Calculated properties

fluorite-type GeO₂ | LAK | ΔE relative to Pa3̄ 539.9 meV atom⁻¹